{"compound": "CuIr7", "space_group": "Fm-3m", "system": "-3% equibiaxial strain in (001), other strain components zero", "method": "PBEsol", "remark": "doubtful: the average over energy may be far from the value at the Fermi level itself, and can even change the other way", "electronic DOS in a window of about ±0.2 eV centered on the Fermi energy [states/eV per atom]": 1.196}
{"compound": "C5FeO5", "space_group": "C2/c", "system": "under 1 GPa pressure", "method": "LDA+U", "conduction-band effective mass [m_e]": 3.52}
{"compound": "BaNiO3", "space_group": "P63mc", "method": "HSE06", "theoretical widest DOS gap near the Fermi level EF [eV]": 3.334, "theoretical energy separation between the highest filled and lowest empty states [eV]": 3.334}
{"compound": "L21 Mn2VAl", "method": "LAK", "ΔEf [eV atom⁻¹]": -0.34}
{"compound": "a-Si21Te49Se30", "method": "r2SCAN+rVV10", "remark": "a learned potential made the glass; this method failed its lab check; its conductivities tend to be low", "Allen-Feldman thermal conductivity at 600 K [W/m-K]": 0.118}
{"compound": "Ba4AgAuO6", "space_group": "Cmcm", "system": "Ba(Au) defect", "method": "r2SCAN with HSE06 band edges", "remark": "further charges may be stable", "ZPL energy for electron capture by the 0 charge state [eV]": 1.97, "relaxation energy for electron capture in charge state 0 [eV]": 0.46, "⟨ħω⟩ (e⁻ capture, initial q = 0) [meV]": 35, "S (Huang–Rhys, lower bound) for e⁻ capture at q = 0": 13.3, "luminescence band maximum for radiative capture of an electron by the defect with charge 0 [eV]": 1.51}
{"compound": "ScPtC2", "space_group": "P4/nmm", "method": "PET-OMat-S (machine-learned potential)", "volume per atom [A^3/atom]": 12.5}
{"compound": "Ba2NH", "space_group": "R3m", "system": "C substituting for N, 1 in 7", "method": "B3LYP", "theoretical widest DOS gap near the Fermi level EF [eV]": 1.598, "theoretical energy separation between the highest filled and lowest empty states [eV]": 1.598, "net spin magnetisation per cell [μB]": 1, "largest atomic spin magnetic moment [μB]": 0.338}